Computed values

Sc4PAsBi2 (space group P2/m, no. 10), P = 1.5 GPa by DFT-r2SCAN (remark: without LO-TO splitting) → highest optical phonon frequency at Γ 289 cm-1
GeSiC (space group P-3m1, no. 164), ε_biax = -1.2% in the (0001) plane by r2SCAN+rVV10 → strain perpendicular to the (0001) plane 0.147 %
tantalum dioxide (space group I41/a, no. 88) by r2SCAN+SOC (remark: The undoped crystal's own electrons and holes change the coefficient by 10 μV/K or more up to 10¹⁸ per cm³ at 300 K, up to 10²⁰ at 600 K and up to 10²⁰ at 900 K, and the second set's often at heavier doping and lower temperature too. Those values, of which some even have their sign reversed, hang on the gap, and on giving electrons and holes the same relaxation time. r2SCAN usually makes a gap too narrow. HSE06 gives these bands a gap of 1.07 eV) → undoped thermopower at 300 K with ∇T along a -659 μV K⁻¹, undoped thermopower at 600 K with ∇T along a -410 μV K⁻¹, undoped thermopower at 900 K with ∇T along a -323 μV K⁻¹, intrinsic Seebeck coefficient along the c axis at 600 K 18 μV K⁻¹, intrinsic Seebeck coefficient along the c axis at 900 K -15 μV K⁻¹
SrPd4In2 (space group I4/mcm, no. 140) by DFT-r2SCAN → Pd quadrupolar coupling magnitude 102 MHz, maximum palladium nuclear quadrupole resonance (NQR) frequency 29.4 MHz, electric field gradient (EFG) V_zz at indium nuclei 11.6 ×10²¹ V/m², η of the EFG at In 0.14, In quadrupolar coupling magnitude 216 MHz, maximum indium nuclear quadrupole resonance (NQR) frequency 35.9 MHz
BeInAlSeS3 (space group P1) by DFT-HSE06 (remark: doubtful) → hole eff. mass (directional harmonic avg.) 0.683 m_0
RhPd2Bi4 (space group C2/m, no. 12) by DFT-r2SCAN → electronic DOS at the Fermi energy 0.45 per eV per atom
Ti5Ga (space group Cmmm, no. 65), uniaxial [001] strain of +3%, laterally clamped by DFT-PBEsol → softest optical mode frequency at q = 0 (negative if unstable) 152.3 cm-1
BaMgAlSn2 (space group I-4m2, no. 119), shear strain of +0.75% between the [001] and [100] directions by PET-MAD-S 1.6 (machine-learned potential) (remark: without LO-TO splitting) → highest optical phonon frequency at Γ 240 cm-1
CaMnCr4Se8 (space group F-43m, no. 216), uniaxial [111] strain of +1%, laterally clamped by HLE16 → largest single-site spin moment (m_max) 4.529 Bohr magnetons
AgNCO (space group Cmcm), +0.8% biaxial strain in the (010) plane by r2SCAN+D4 → cell volume per atom 14.9 Å^3/atom
Ru2MnAl (space group P4/mmm, no. 123) by DFT-r2SCAN → compression modulus 217 GPa
C14H18O2 (space group P-1, no. 2) by r2SCAN+rVV10 → shear modulus 4.7 GPa, Young's modulus 12.4 GPa, Poisson's ratio 0.33, mass density 1.31 g/cm^3, bulk modulus B 12.1 GPa, universal anisotropy 2.0
iridium tetrafluoride (space group Fdd2, no. 43) by DFT-r2SCAN → valence-band effective DOS at 300 K 1e+21 per cm³, spacing between the uppermost valence band and the next one of like spin 0.00 eV, ΔE to VB top of opposite spin 0.28 eV
PdSe (space group P63/mmc) by AM05 → D(E) averaged from about 0.2 eV below to about 0.2 eV above E_F 0.495 states/eV per atom, avg. Fermi velocity v_F 4.502 10⁵ m/s
amorphous Si62Al38 oxynitride with 10% N by r2SCAN+rVV10 (remark: a learned potential made the glass; this method failed its lab check; its conductivities tend to be low) → Allen–Feldman thermal conductivity κ_AF at T = 600 K 1.31 W/m·K
double perovskite Sr2ScReO6 by DFT-r2SCAN → n(Sc 3d) per atom summed over filled states 1.3, centroid of the occupied Sc 3d PDOS (E_VBM = 0) -4.93 eV, n(Re 5d) per atom summed over filled states 4.3, centroid of the occupied Re 5d PDOS (E_VBM = 0) -5.10 eV, n(O 2p) per atom summed over filled states 5.1, centroid of the occupied O 2p PDOS (E_VBM = 0) -4.54 eV
La2OSe2 (space group P21/c) by DFT-r2SCAN → electric field gradient (EFG) V_zz at oxygen nuclei -0.74 ×10²¹ V/m², η of the EFG at O 0.89, O quadrupolar coupling magnitude 0.457 MHz, maximum oxygen nuclear quadrupole resonance (NQR) frequency 0.123 MHz
Cu2SiS3 (space group Cmc21), (110) surface, 10.9 Å film by r2SCAN+D4 → conduction band minimum below the vacuum level 3.85 eV
Ba3NiO4 (space group R-3c) by SOGGA11-X → largest single-site spin moment (m_max) 1.573 Bohr magnetons
MgAu2Al (space group Fm-3m, no. 225) by DFT-r2SCAN → reflectivity for light of wavelength 450 nm 84 %, reflectivity for light of wavelength 550 nm 83 %, reflectivity for light of wavelength 633 nm 77 %, reflectivity for light of wavelength 650 nm 76 %
CaYPd4Ge2 (space group P-6m2, no. 187) by DFT-r2SCAN → electric field gradient (EFG) V_zz at germanium nuclei 10.0 ×10²¹ V/m², η of the EFG at Ge 0.00, Ge quadrupolar coupling magnitude 47.5 MHz, maximum germanium nuclear quadrupole resonance (NQR) frequency 7.92 MHz
C12H17NOZn (space group P-1, no. 2) by r2SCAN+rVV10 → 11 component of the elastic stiffness tensor in Voigt notation 19.2 GPa, 12 component of the elastic stiffness tensor in Voigt notation 7.4 GPa, 13 component of the elastic stiffness tensor in Voigt notation 4.6 GPa, 22 component of the elastic stiffness tensor in Voigt notation 16.8 GPa, 23 component of the elastic stiffness tensor in Voigt notation 11.2 GPa, 33 component of the elastic stiffness tensor in Voigt notation 19.8 GPa
EuPtSi (space group P213, no. 198) by DFT-r2SCAN → dω/dP of the highest-frequency phonon 6.0 cm-1/GPa, Grüneisen parameter of the highest-frequency mode 1.39, minimum mode Grüneisen parameter for frequencies at or above 50 cm-1 -0.2, K 93 GPa
PtP2S6 (space group C2, no. 5), mobile electrons by r2SCAN+SOC (remark: The undoped crystal's own electrons and holes change the coefficient by 10 μV/K or more up to 10¹⁸ per cm³ at 900 K, and the second set's often at heavier doping and lower temperature too. Those values hang on the gap, and on giving electrons and holes the same relaxation time. r2SCAN usually makes a gap too narrow. HSE06 gives these bands a gap of 1.85 eV) → absolute Seebeck coefficient S(T = 300 K) at doping level N = 1e+18 cm⁻³ -584 μV K⁻¹, absolute Seebeck coefficient S(T = 300 K) at doping level N = 1e+19 cm⁻³ -391 μV K⁻¹, absolute Seebeck coefficient S(T = 300 K) at doping level N = 1e+20 cm⁻³ -230 μV K⁻¹, absolute Seebeck coefficient S(T = 300 K) at doping level N = 1e+21 cm⁻³ -103 μV K⁻¹
MgAg2SiSe4 (space group I-42m, no. 121), uniaxial [001] strain of +3%, laterally clamped by DFT-r2SCAN (remark: without LO-TO splitting) → highest optical phonon frequency at Γ 405 cm-1
TiPtZn (space group P-3m1, no. 164) by DFT-r2SCAN → C_abs/V of a small sphere in water (400–700 nm) 17 μm²/μm³, C_abs/V of a small sphere in water (700–1350 nm) 4.4 μm²/μm³
K2AuBr2Cl2 (space group Fmmm, no. 69) by r2SCAN+rVV10 → ΔE_hull 43 meV per atom, atomisation energy per atom 2.96 eV atom⁻¹, mass density 3.95 g/cm^3, SOC-corrected formation energy -1.350 eV atom⁻¹
BaCa2Ag2Sn2 (space group R-3m, no. 166) by DFT-r2SCAN → opaque-surface solar absorptance α_sol 56 %, luminous transmittance T_lum for a 10 nm thin film 24 %, width of the hyperbolic frequency range 0.00 eV, average interband ε₂ between 800 and 2500 nm 5.6
Sc3C2Sb (space group P63/mmc, no. 194) by DFT-r2SCAN → intraband plasma frequency 4.48 eV, root mean square (RMS) electron velocity on the Fermi surface 4.57 ×10⁵ m/s, product of electrical resistivity ρ and carrier mean free path λ 19.0 ×10⁻¹⁶ Ω m², ω_p,min 0.60 eV, maximum plasma frequency 5.47 eV, ρλ product along the best axis 13.0 ×10⁻¹⁶ Ω m²
Mg2Ag8Sb (space group C2/m, no. 12) by DFT-r2SCAN → 11 component of the elastic stiffness tensor in Voigt notation 127 GPa, 12 component of the elastic stiffness tensor in Voigt notation 76.4 GPa, 13 component of the elastic stiffness tensor in Voigt notation 52.5 GPa, 22 component of the elastic stiffness tensor in Voigt notation 106 GPa, 23 component of the elastic stiffness tensor in Voigt notation 69.8 GPa, 33 component of the elastic stiffness tensor in Voigt notation 131 GPa
LaAu2In4 (space group Pnma) by DFT-r2SCAN → width of the hyperbolic frequency range 0.00 eV, average interband ε₂ between 800 and 2500 nm 45
CaAuIn6 (space group P4/mmm, no. 123) by DFT-r2SCAN → reflectivity for light of wavelength 450 nm 71 %, reflectivity for light of wavelength 550 nm 68 %, reflectivity for light of wavelength 633 nm 68 %, reflectivity for light of wavelength 650 nm 68 %